DFT results

At the r2SCAN+rVV10 level, PbMgGe2Cl8 in P-1 shows a m_e* of 1.00 m0.
At the DFT (r2SCAN) level, Hf2Ge in I4/mcm shows an absorption cross section per unit volume of a small sphere in water from 400 to 700 nm of 13 μm²/μm³ and an absorption cross section per unit volume of a small sphere in water from 700 to 1350 nm of 5.5 μm²/μm³.